{"compound": "Cr1 Ir1 Mn2", "space_group": "Fm-3m, cubic", "method": "rSCAN", "remark": "doubtful: the run may have ended in a false, metastable or unconverged electronic or spin state", "magnetic moment [μB per atom]": 2.80}
{"compound": "Cr4 Mg1 Se8", "space_group": "F-43m, cubic", "method": "r²SCAN", "magnetic moment [μB per atom]": 0.77}
{"compound": "Cd1 Po1", "space_group": "F-43m, cubic", "method": "r2SCAN+rVV10", "magnetic moment [μB per atom]": 0.00}
{"compound": "Co1 Fe1 Si1", "space_group": "Pnma, orthorhombic", "system": "biaxially strained by +2.4% in the (010) plane", "method": "LDA", "magnetic moment [μB per atom]": 0.24}
{"compound": "Co1 Ni4 Zn3", "space_group": "P4/mmm, tetragonal", "method": "r²SCAN", "magnetic moment [μB per atom]": 0.00}
{"compound": "MgHg2Cd2Te5", "space_group": "I-4m2", "method": "HSEsol", "magnetic moment [μB per atom]": 0.00}
{"compound": "F6 Np1 Sn1", "space_group": "Fm-3m, cubic", "method": "r2SCAN+U", "magnetic moment [μB per atom]": 0.00}
{"compound": "Ca9Nb7O24", "space_group": "R-3", "method": "GGA-PBEsol", "magnetic moment [μB per atom]": 0.00}
{"compound": "Co2NiGa3", "space_group": "P-3m1", "system": "(10-10) surface, 7.0 Å film", "method": "HSE", "magnetic moment [μB per atom]": 0.52}
{"compound": "Co1 Ni1 Pt2", "space_group": "P-1, triclinic", "method": "HSE", "magnetic moment [μB per atom]": 0.98}
{"compound": "Li2 Na3 O6 Ru1", "space_group": "C2/m, monoclinic", "method": "r²SCAN", "magnetic moment [μB per atom]": 0.08}
{"compound": "Cu1 Er1 O6 Y2", "space_group": "C2/m, monoclinic", "method": "r²SCAN", "remark": "4f moments left out", "magnetic moment [μB per atom]": 0.00}
{"compound": "Fe1 O5 Sc1 Ta1", "space_group": "Cmc2_1, orthorhombic", "method": "r2SCAN+U", "magnetic moment [μB per atom]": 0.00}
{"compound": "Ir4 Ni5", "space_group": "I4/mmm, tetragonal", "method": "GGA-PBEsol", "magnetic moment [μB per atom]": 0.07}
{"compound": "Sc6Ni3Bi4", "space_group": "P-4m2", "method": "r2SCAN+rVV10", "remark": "the magnetic order is undecided", "magnetic moment [μB per atom]": 0.10}
{"compound": "Be1 Ca1 Ge1", "space_group": "P-6m2, hexagonal", "method": "r²SCAN", "magnetic moment [μB per atom]": 0.00}